Calculated properties

* YAg3P in P4mm: HSE06 hybrid DFT conventional cell volume (Z = 1) 99.56 Å³
* tetragonal HfTi$_{3}$Ir$_{4}$GeSb$_{3}$ in P$\bar{4}$2m: r2SCAN meta-GGA volume of the conventional unit cell 230.8 Å³, number of formula units Z 1, volume per atom 19.23 Å³
* Pb2HfSnO6 in P4/mmm: r2SCAN meta-GGA unit-cell volume 137.8 Å³, number of formula units Z 1, volume per atom 13.78 Å³
* Mg$_{2}$SiGeO$_{6}$ in Cm: PET-MAD-S 1.6 (machine-learned potential) unit cell volume (20 atoms) 192.1 Å³
* intermetallic MgAu$_{2}$Zn$_{5}$ in C2/m: r2SCAN meta-GGA conventional cell volume 259.6 Å³, number of atoms in the cell 16
* intermetallic Ti$_{3}$In$_{3}$Al$_{2}$ in P-62m: DFT-LDA unit cell volume (Z = 1) 140.7 Å³
* Ti$_{2}$ThGe$_{2}$C in P4/mmm: r2SCAN meta-GGA volume of the unit cell (6 atoms) 102.2 Å³
* TiN (titanium nitride) in Pm-3m: DFT-LDA unit cell volume 66.78 Å³, number of atoms in the cell 6
* In$_{3}$AlAs$_{4}$ (indium aluminum arsenide) in Pm: r2SCAN+SOC volume of the conventional unit cell (8 atoms) 215.4 Å³
* intermetallic Ta$_{4}$VCrFe$_{2}$ in P4/mmm: PET-OMat-S (machine-learned potential) unit cell volume (Z = 2) 235.7 Å³
* Ti$_{2}$CPb in C2/m: HSE06 hybrid DFT volume of the unit cell (Z = 2) 124.1 Å³, volume per atom 15.52 Å³
* Sc$_{11}$Ta$_{3}$O$_{24}$ (scandium tantalum oxide) in P1: r2SCAN meta-GGA cell volume V 431.7 Å³, number of atoms in the cell 38
* GdHf$_{16}$VC$_{9}$N$_{36}$ in Cm: r2SCAN meta-GGA unit cell volume 1557 Å³, number of formula units Z 2, volume per atom 12.36 Å³
* Cu$_{2}$NiSnO$_{4}$ (copper nickel tin oxide) in P2/m: r2SCAN meta-GGA cell volume V (Z = 1) 96.88 Å³
* CuFeSe$_{2}$ (copper iron selenide) in P-42m: r2SCAN meta-GGA unit cell volume (8 atoms) 166.6 Å³, volume per atom 20.83 Å³
* Li2CrCl2F2 in Fdd2: r2SCAN+U unit-cell volume (Z = 8) 897.7 Å³
* InBAs$_{2}$ in P-4m2: DFT (PBEsol) unit cell volume 80.31 Å³, number of atoms in the cell 4
* CoGaS$_{3}$ (cobalt gallium sulfide) in P321: r2SCAN+rVV10 cell volume V (Z = 14) 1290 Å³, volume per atom 18.43 Å³
* Sc$_{4}$B$_{2}$SbTe in P-6m2: DFT (PBEsol) unit cell volume (8 atoms) 151.4 Å³
* Ga$_{3}$AlAsSb$_{3}$ in Pmm2: HSE06 hybrid DFT cell volume V (8 atoms) 219.0 Å³, volume per atom 27.37 Å³
* GaCu2 in I4/mmm: DFT (PBE) unit cell volume 78.41 Å³, number of atoms in the cell 6
* SrY2O4 in Fd-3m: OFR2 unit cell volume 920.2 Å³, number of formula units Z 8
* Zn3WO6 in R3: HSE06 hybrid DFT unit cell volume (hexagonal axes) 326.4 Å³, number of atoms in the cell 30
* Cs$_{2}$ZrI$_{6}$ (cesium zirconium iodide) in Fm-3m: DFT (PBEsol) unit-cell volume (36 atoms) 1536 Å³, volume per atom 42.66 Å³
* Rb$_{5}$SbO$_{4}$F$_{2}$ in Amm2: r2SCAN+rVV10 volume of the unit cell (Z = 2) 533.0 Å³
* TiAsSe$_{4}$ in P2/m: rev-vdW-DF2 unit cell volume (Z = 1) 135.8 Å³
* Li$_{4}$CTe$_{6}$O in P-62m: DFT (PBE) unit cell volume (Z = 1) 283.6 Å³
* intermetallic CeNi$_{3}$In$_{6}$ in Pmmn: r2SCAN meta-GGA cell volume (20 atoms) 398.2 Å³
* 4H-SiC in P6$_{3}$mc: PET-OMAD-S (machine-learned potential) cell volume (Z = 4) 82.81 Å³
* VRh in Cmmm: r2SCAN meta-GGA unit-cell volume (8 atoms) 107.0 Å³
* Pb$_{2}$SSe in P4/nmm: DFT-LDA volume of the conventional unit cell (8 atoms) 215.0 Å³
* intermetallic ZrCuAl in Imma: r2SCAN meta-GGA unit cell volume (12 atoms) 194.8 Å³